Q: What does PBEsol give for ZrNb<sub>2</sub>C [Cmmm]?
A: The unit cell volume (Z = 2) is 127.1 Å³.

Task: estimate the MS0 result for TaNbV<sub>3</sub> [Cm].
Answer: unit cell volume 151.2 Å³ and number of atoms in the cell 10

Q: What does r2SCAN give for Pt<sub>4</sub>GeSi<sub>3</sub> [R3m]?
A: The unit cell volume (hexagonal axes) is 365.0 Å³ and the number of formula units Z is 3.

Task: estimate the r2SCAN result for SrMn2P2 [I4/mmm].
Answer: unit cell volume (10 atoms) 197.6 Å³ and volume per atom 19.76 Å³

Q: What does rev-vdW-DF2 give for VCl<sub>3</sub> [R-3]?
A: The unit cell volume (hexagonal axes, 24 atoms) is 524.0 Å³ and the volume per atom is 21.83 Å³.

Q: What does PET-OMAD-S (machine-learned potential) give for NaCl?
A: The unit cell volume is 176.6 Å³ and the number of formula units Z is 4.

Task: estimate the SevenNet-0 (machine-learned potential) result for HgAg<sub>3</sub> [Pm-3m].
Answer: unit cell volume 76.30 Å³ and number of atoms in the cell 4

Task: estimate the SevenNet-l3i5 (machine-learned potential) result for Pt<sub>2</sub>GeSi [Pmn2<sub>1</sub>].
Answer: unit cell volume (8 atoms) 129.7 Å³

Task: estimate the r2SCAN result for Gd<sub>3</sub>SiON<sub>3</sub>H<sub>2</sub> [Cmc2<sub>1</sub>].
Answer: unit cell volume (40 atoms) 543.2 Å³

Task: estimate the LAK result for ZrGeO4 [Cm].
Answer: unit cell volume (Z = 4) 317.9 Å³

Task: estimate the r2SCAN result for MgHg<sub>4</sub>S<sub>2</sub>Se<sub>3</sub> [Imm2].
Answer: unit cell volume (20 atoms) 550.4 Å³

Q: What does PET-OMat-S (machine-learned potential) give for In<sub>4</sub>P<sub>2</sub>AsSb [P3m1]?
A: The unit cell volume is 237.3 Å³ and the number of formula units Z is 1.

Task: estimate the r²SCAN+rVV10 result for NaTh<sub>2</sub>Te<sub>6</sub> [Immm].
Answer: unit cell volume (18 atoms) 609.1 Å³ and volume per atom 33.84 Å³

Q: What does r²SCAN+D3(BJ) give for TiCl<sub>4</sub> [P2/c]?
A: The unit cell volume (Z = 2) is 244.8 Å³ and the volume per atom is 24.48 Å³.

Task: estimate the r2SCAN result for TiW [P4/mmm].
Answer: unit cell volume 31.81 Å³ and number of formula units Z 1

Task: estimate the r2SCAN result for LaNi<sub>2</sub>Ge<sub>2</sub> [I4/mmm].
Answer: unit cell volume (Z = 2) 173.0 Å³ and volume per atom 17.30 Å³

Q: What does SevenNet-0 (machine-learned potential) give for Cd<sub>4</sub>SSe<sub>3</sub> [Pmmm]?
A: The unit cell volume is 184.8 Å³ and the number of atoms in the cell is 8.

Q: What does PBEsol give for MgSO<sub>4</sub> [Cmcm]?
A: The unit cell volume (Z = 4) is 265.1 Å³.

Task: estimate the PBEsol result for orthorhombic PtSi.
Answer: unit cell volume 119.1 Å³ and number of formula units Z 4

Task: estimate the r²SCAN+rVV10 result for Sc<sub>2</sub>CuSi [P2<sub>1</sub>/m].
Answer: unit cell volume 143.3 Å³ and number of atoms in the cell 8

Task: estimate the PBE result for Cu<sub>3</sub>VO<sub>4</sub> [I-42m].
Answer: unit cell volume (Z = 2) 190.8 Å³

Q: What does r2SCAN give for Hf<sub>2</sub>GaAl<sub>6</sub> [C2/m]?
A: The unit cell volume is 309.4 Å³, the number of formula units Z is 2 and the volume per atom is 17.19 Å³.

Q: What does PBEsol give for Cd<sub>2</sub>ZnS<sub>2</sub>Se [Imm2]?
A: The unit cell volume is 286.7 Å³, the number of atoms in the cell is 12 and the volume per atom is 23.89 Å³.

Task: estimate the HSE06 result for triclinic Rb<sub>3</sub>KI<sub>4</sub>Br<sub>2</sub>Cl<sub>2</sub> [P1].
Answer: unit cell volume 533.3 Å³, number of formula units Z 1 and volume per atom 44.44 Å³